Task: estimate the r2SCAN+rVV10 with HSE06 band edges result for CeO2(110) (fluorite type) covered by Sn(100).
Answer: n-type barrier height 0.87 eV

Q: What does r2SCAN with hybrid band edges give for an a-Hf0.7Nb0.3O1.84N0.2 gate dielectric on InGaAs2 (remark: a learned potential made the glass; this method failed its lab check)?
A: The conduction band offset (CBO, barrier for electrons) is 1.902 eV and the valence band offset (VBO, barrier for holes) is 2.322 eV.

Q: What does r2SCAN+rVV10 with HSE06 band edges give for Ga2O3(0001) (corundum structure) covered by Ni(111)?
A: The n-type barrier height is 2.01 eV.
Measurements on Ni on Ga2O3 (β) find a Schottky barrier for electrons of 1.3 eV (Si-doped layer, ideality factor 1.07, J-V).

Q: What does r2SCAN+rVV10 with HSE06 band edges give for a PaN(100) [Fm-3m] contact to LaN(100) [Fm-3m] (remark: this method failed a lab check: a barrier's change between two metals on one substrate)?
A: The n-type barrier height is -0.80 eV and the p-type barrier height is 1.44 eV.

Q: What does r2SCAN+rVV10 with HSE06 band edges give for Im-3m Cr(110) on P4mm PbTiO3(210) (remark: this method failed a lab check: a barrier's change between two metals on one substrate)?
A: The n-type barrier height is 0.30 eV and the p-type barrier height is 2.56 eV.

Task: estimate the r2SCAN+rVV10 with HSE06 band edges result for a NbB(111) [Cmcm] contact to InAs(110) [F-43m], lattice match 2 (remark: this method failed a lab check: a barrier's change between two metals on one substrate).
Answer: n-type barrier height -0.321 eV and p-type barrier height 0.611 eV

Q: What does r2SCAN+rVV10 with HSE06 band edges give for a W(110) [Im-3m] contact to MoS2(0001) [P63/mmc] (remark: this method failed a lab check: a barrier's change between two metals on one substrate)?
A: The n-type barrier height is 0.697 eV and the p-type barrier height is 0.749 eV.

Q: What does r2SCAN with hybrid band edges give for an a-La0.9Sc0.1O1.5 gate dielectric on Si (remark: a learned potential made the glass; this method failed its lab check)?
A: The conduction band offset (CBO, barrier for electrons) is 1.607 eV and the valence band offset (VBO, barrier for holes) is 2.267 eV.

Q: What does r2SCAN+rVV10 with HSE06 band edges give for R-3m As(0001) on P-31m CdAs2O6(10-11) (remark: this method failed a lab check: a barrier's change between two metals on one substrate)?
A: The n-type barrier height is 0.40 eV and the p-type barrier height is 3.82 eV.

Q: What does r2SCAN with HSE06 band edges give for the Hf4CuSi4/Si(111) interface (remark: this method failed its lab check)?
A: The n-type barrier height is 0.41 eV and the p-type barrier height is 0.70 eV.

Task: estimate the r2SCAN+rVV10 with HSE06 band edges result for a Mg(0001) [P63/mmc] contact to In2Si2O7(110) [C2/m] (remark: this method failed a lab check: a barrier's change between two metals on one substrate).
Answer: n-type barrier height 0.223 eV and p-type barrier height 4.56 eV

Q: What does r2SCAN with HSE06 band edges give for La on Si(110)?
A: The n-type barrier height is 0.418 eV and the p-type barrier height is 0.701 eV.
In the lab, La on Si shows a Schottky barrier for electrons of 0.4 eV (n-type) and a Schottky barrier for holes of 0.7 eV (p-type).